When Sc6Fe2Co (Immm) is calculated with DFT (r2SCAN), the enthalpy of formation is -0.02 eV per atom. We ran r²SCAN+U on Ca2Ti5O9 (P-1) and found that its enthalpy of formation is -3.18 eV per atom. When VCr2AlB4 (Pmmm) is calculated with DFT (r2SCAN), the enthalpy of formation is -0.56 eV per atom. We ran DFT (r2SCAN) on BaHgPa2O7 (I-4m2) and found that its enthalpy of formation is -3.06 eV per atom. When Sc5Pd4In (P4/mmm) is calculated with DFT (r2SCAN), the enthalpy of formation is -0.83 eV per atom. When TaNb2C2 (Immm) is calculated with DFT (r2SCAN), the enthalpy of formation is -0.64 eV per atom. When Ac3Al2TiO9 (C2/m) is calculated with r²SCAN+U, the enthalpy of formation is -3.64 eV per atom. We ran r²SCAN+rVV10 on La3GaN (Imma) and found that its enthalpy of formation is -0.98 eV per atom. We ran DFT (r2SCAN) on CuAu2 (C2/m) and found that its enthalpy of formation is -0.03 eV per atom. We ran DFT (r2SCAN) on BaCu2SnS4 (P3121) and found that its enthalpy of formation is -0.97 eV per atom. When GeSiS2Se2 (C2) is calculated with hybrid DFT (HSE06), the enthalpy of formation is -0.48 eV per atom. When Cd2Sn2PSb3 (C2) is calculated with DFT (LDA) (remark: doubtful: it includes the strain energy of another functional's geometry), the enthalpy of formation is 0.01 eV per atom. We ran DFT (r2SCAN) on PrDyCrN4 (P21/m) and found that its enthalpy of formation is -1.29 eV per atom. We ran r²SCAN+rVV10 on Ac6ZnSi2S14 (P3) and found that its enthalpy of formation is -2.02 eV per atom. When Co3V2O8 (Cmc21) is calculated with r²SCAN+U, the enthalpy of formation is -1.92 eV per atom. We ran vdW-DF-cx on Ge2PtSe2Te2 (C2/m) and found that its enthalpy of formation is -0.22 eV per atom.